Simulation summary

Ca3Cr2O8 (C2/c), temperature: 300; Boltzmann equation in the hybrid HSE06 (remark: without scattering by spins, k-mesh untested); Tr(κph)/3 at room temperature at the HSE06 level: 1.8 W/(m K); phonon thermal conductivity κph in the direction where it is lowest, from the Boltzmann equation with HSE06 at room temperature: 1.56 W/(m K); ratio of maximum to minimum directional lattice thermal conductivity at room temperature from the Boltzmann transport equation with HSE06: 1.32
NiKO2 (P-1), temperature: 300; Boltzmann equation in the hybrid HSE06 (remark: without scattering by spins); Tr(κph)/3 at room temperature at the HSE06 level: 4.97 W/(m K); phonon thermal conductivity κph in the direction where it is lowest, from the Boltzmann equation with HSE06 at room temperature: 1.53 W/(m K); ratio of maximum to minimum directional lattice thermal conductivity at room temperature from the Boltzmann transport equation with HSE06: 7.07